Computed values

Calculations on CoTi [Pm$\bar{3}$m, no. 221] with MS-PBEl yield a density of states within about 0.4 eV of the Fermi level of 0.638 states/eV per atom, a spin polarisation near the Fermi level of 57.91 % and a largest spin moment on one atom of 1.295 μB.